Computed values

* Co3Ir in I4/mmm: r2SCAN meta-GGA volume of the unit cell (Z = 2) 96.32 Å³, volume per atom 12.04 Å³